| crystal | space group | method | result |
|---|---|---|---|
| beryllium diphosphide | Pna21, no. 33 | hybrid DFT (HSE06) | cell volume V 195.4 Å³; number of formula units Z 4 |
| TaWPd2 | P4mm, no. 99 | PET-MAD-S 1.6 (machine-learned potential) | unit cell volume 63.52 Å³; number of formula units Z 1 |
| Ca2CuPtN | P4/mmm | DFT (r2SCAN) | cell volume V (Z = 1) 88.15 Å³ |
| HgAl2S4 | P-42m, no. 111 | PET-OMAD-S+D3(BJ) (machine-learned potential) | cell volume (7 atoms) 148.0 Å³ |
| VWNi8 | Pmmm, no. 47 | SG4 | cell volume 111.4 Å³; number of atoms in the cell 10 |
| KScNb2O6 | I-42m, no. 121 | SevenNet-0 (machine-learned potential) | cell volume V (20 atoms) 248.8 Å³; volume per atom 12.44 Å³ |
| ScNiBC | P4/nmm | r²SCAN+rVV10 | volume of the unit cell 84.40 Å³; number of atoms in the cell 8 |
| NaBaIn3P4 | P-43m | PET-MAD-S 1.6 (machine-learned potential) | volume of the unit cell 261.3 Å³; number of formula units Z 1 |